Simulation summary

## intermetallic ZrPd3 in Pm-3m
r2SCAN meta-GGA results
cell volume V (4 atoms): 63.92 Å³

## cadmium magnesium tungsten oxide Cd2MgWO6 in I4/m
PET-MAD-S 1.6 (machine-learned potential) results
unit cell volume: 229.0 Å³
number of atoms in the cell: 20

## Nb6CuAsP in P-6
MS-PBEl results
unit cell volume (9 atoms): 147.2 Å³

## Cu4Cd2Ge2SeSTe6 in Cm
MACE-MPA-0 (machine-learned potential) results
unit cell volume (32 atoms): 889.4 Å³